Calculated properties

| formula | space group | system | method | remark | result | expt. |
|---|---|---|---|---|---|---|
| cinnabar (HgS) | P3<sub>2</sub>21, #154 | (0001) biaxial strain, ε = +3% | PBEsol on HSE06 bands + spin-orbit coupling | - | electron mobility at 300 K (mean over directions) 40.61 cm²/(V s); electron mobility at 300 K (in the strained plane, on average) 33.08 cm²/(V s); electron mobility at 300 K (normal to the strained plane) 55.66 cm²/(V s) | unstrained HgS (trigonal, P3121): electron mobility 45 cm²/(V s) (300 K, Hall mobility) |
| ordered Ga<sub>0.75</sub>Al<sub>0.25</sub>P | P-4m2, #115 | (001) biaxial strain, ε = +0.75% | PBEsol on HSE06 bands + spin-orbit coupling | doubtful | electron mobility at 300 K (mean over directions) 355.5 cm²/(V s); electron mobility at 300 K (in the strained plane, on average) 508.8 cm²/(V s); electron mobility at 300 K (normal to the strained plane) 48.88 cm²/(V s); hole mobility at 300 K (mean over directions) 245.7 cm²/(V s); hole mobility at 300 K (in the strained plane, on average) 229.1 cm²/(V s); hole mobility at 300 K (normal to the strained plane) 278.9 cm²/(V s) | - |